DFT results

C4H8AgN3S (P21/m) by r²SCAN+rVV10 => first-neighbor distance r(N–H) 1.01 Å, first-neighbor distance r(C–H) 1.09 Å, first-neighbor distance r(C–N) 1.17 Å, first-neighbor distance r(C–S) 1.72 Å, first-neighbor distance r(Ag–C) 2.06 Å, first-neighbor distance r(Ag–N) 2.35 Å
Mo₅CrGa₂ (P4̄m2) by r²SCAN => V/N 15 Å³/atom
NaLi2Bi (Fm-3m) by r²SCAN+rVV10 => density 4.91 g/cm3, energy above the convex hull of competing phases -17 meV atom⁻¹, cohesive energy (E_coh) 2.33 eV/atom
Pd₂HfGe (Cmcm) by r²SCAN => unsigned quadrupole coupling constant (QCC) of Hf 619 MHz, highest NQR transition frequency for Hf 128 MHz, electric field gradient (EFG) V_zz at germanium nuclei -1.85 ×10²¹ V/m², Ge quadrupolar asymmetry parameter η_Q 0.52, unsigned quadrupole coupling constant (QCC) of Ge 8.78 MHz, highest NQR transition frequency for Ge 1.43 MHz
Cr(NH₃)₂HP₂O₇·3H₂O (P1̄) by r²SCAN+U+rVV10 => mean Bader atomic volume of nitrogen 14.4 Å^3, mean Bader atomic volume of hydrogen 2.3 Å^3, mean Bader atomic volume of chromium 7.9 Å^3, mean Bader atomic volume of phosphorus 2.9 Å^3, mean Bader atomic volume of oxygen 16.8 Å^3
Ca₂MgWN₄ (Pmn2₁) by r²SCAN (remark: signs depend on the cell's orientation) => electronic part of the linear electro-optic coefficient r33 0.53 pm/V, electronic part of the linear electro-optic coefficient r13 -0.46 pm/V, electronic part of the linear electro-optic coefficient r23 -0.45 pm/V, electronic part of the linear electro-optic coefficient r51 -0.47 pm/V, electronic part of the linear electro-optic coefficient r42 -0.44 pm/V
YAgSSe (Cmm2), +0.75% uniaxial strain along [010] by r²SCAN+D3(BJ)-ATM (remark: doubtful) => static dielectric constant ε_0 17
K₄HgSb₂ (R3̄m) by r²SCAN+rVV10 => effective mass of holes in the a–b plane 2.5 m₀, m*_h,∥c 6.2 m₀
LiSrPuCl₆ (P3̄1c) by r²SCAN+U => first-neighbor distance r(Li–Cl) 2.60 Å, first-neighbor distance r(Pu–Cl) 2.73 Å, first-neighbor distance r(Sr–Cl) 2.92 Å
Sr₂IrPtIn₄ (Amm2) by GGA-PBEsol => lowest zone-center optical phonon frequency (negative if imaginary) 69.33 cm⁻¹
Pd7Ge (Fm-3m) by r²SCAN => N(E_F) 1.21 per eV per atom
C15H19N (P-1) by r²SCAN+rVV10 => calculated E_gap 3.7 eV